Simulation summary

Task: estimate the PBEsol result for Ni<sub>2</sub>Pd [P6<sub>3</sub>/mmc, no. 194].
Answer: conventional cell volume (Z = 2) 72.87 Å³

Task: estimate the PBEsol result for C<sub>2</sub>Ga<sub>2</sub>MoTa<sub>3</sub> [P3m1, no. 156].
Answer: conventional cell volume (Z = 1) 110.1 Å³

Q: What does LDA give for ClFTi [P6<sub>3</sub>/mmc, no. 194]?
A: The conventional cell volume is 109.5 Å³ and the number of formula units Z is 2.

Q: What does r2SCAN+U give for O<sub>3</sub>Ti<sub>2</sub> [C2/m, no. 12]?
A: The conventional cell volume (20 atoms) is 222.0 Å³ and the volume per atom is 11.10 Å³.

Task: estimate the rVV10 result for SbAsTeSe2 [Cm].
Answer: conventional cell volume (20 atoms) 579.1 Å³ and volume per atom 28.96 Å³

Task: estimate the PBE result for SSeTeZn<sub>3</sub> [P3m1, no. 156].
Answer: conventional cell volume 145.9 Å³, number of formula units Z 1 and volume per atom 24.32 Å³

Task: estimate the LDA result for alpha-Ti [P63/mmc].
Answer: conventional cell volume 32.11 Å³, number of atoms in the cell 2 and volume per atom 16.06 Å³

Task: estimate the MACE-MPA-0 (machine-learned potential) result for GeO<sub>4</sub>V [Cmmm, no. 65].
Answer: conventional cell volume 121.0 Å³ and number of formula units Z 2